Q: What does PBEsol give for HfW2MoSi4 (Pm, #6)?
A: The elastic Debye temperature θD is 432.3 K.

Task: estimate the PET-OMat-S (machine-learned potential) result for RhIn2 (Pnma, #62) (remark: doubtful: it relaxed to a cell whose proportions differ from the given one's by over 8%).
Answer: elastic Debye temperature θD 230.6 K

Q: What does PBEsol give for Ta4CN (C2/m, #12)?
A: The elastic Debye temperature θD is 428.0 K.

Task: estimate the PBEsol result for In3Al2GaSb6 (C2/m, #12).
Answer: elastic Debye temperature θD 202.7 K

Task: estimate the r2SCAN result for TaNb3Co2Si4 (C2, #5).
Answer: elastic Debye temperature θD 568.6 K

Task: estimate the PBEsol result for Nb2Mo5 (C2/m, #12).
Answer: elastic Debye temperature θD 437.3 K

Q: What does PBEsol give for YRuAl2 (Cmcm, #63)?
A: The elastic Debye temperature θD is 316.3 K.

Q: What does r2SCAN give for Ti2InTe4 (P2/m, #10) (with the lattice vectors of Zr2InTe4)?
A: The elastic Debye temperature θD is 162.9 K.